tetragonal CeC2 in I4/mmm was studied in DFT-r2SCAN, where its formation energy equals -0.31 eV/atom. In experiments on it, the formation enthalpy is -97.1 kJ/mol, or -0.335 eV/atom (tetragonal, 298 K).